Compound, Space group, Theory, "Unit cell volume (hexagonal axes, 24 atoms) [Å³]"
Al₂PN, R3m, DFT-LDA, 351.5